RbAu2PSe4 (No. 23) by HISS → calculated smallest direct gap 2.581 eV, harmonic average of the effective mass of holes over crystal directions 0.638 m_0